Calculated properties

According to a photodiode's simulation (drift-diffusion, with HSE06's gap and AMSET on r2SCAN's bands), RhAsS [P2_13] (remark: for evenly absorbed light, since the calculation absorbs none) has a photodetector bandwidth of 3.31 GHz and a saturation current density J_sat of 928.5 A/cm².